tetragonal FeSe: calculated and measured properties

Formation energy. In the lab it is -75.3 kJ/mol, or -0.39 eV/atom (formation enthalpy, 298 K). Calculations give -0.245 eV/atom with revTPSS, -0.518 eV/atom with r2SCANh, -0.382 eV/atom with r2SCAN+rVV10, -0.282 eV/atom with vdW-DF2, -0.281 eV/atom with BEEF-vdW, -0.526 eV/atom with HSEsol, -0.39 eV/atom with r2SCAN+D3, -0.412 eV/atom with DFT (r2SCAN), -0.604 eV/atom with B3LYP, -0.296 eV/atom with MS2, -0.681 eV/atom with r2SCAN0, -0.312 eV/atom with revPBE, -0.586 eV/atom with PBE0 and -0.399 eV/atom with r2SCAN+D4.

Density. Measurements give 6.78 g/cm³. Calculations give 5.33 g/cm³ with r2SCAN+rVV10.